Calculated properties

* Sn2Ag4La3 (C2/m, #12): r²SCAN ΔHf -0.55 eV/atom